| formula | symmetry | theory | calculated band gap [eV] |
|---|---|---|---|
| rhombohedral potassium tin phosphide (KSnP) | R-3m | r2SCAN+rVV10 | 1.06 |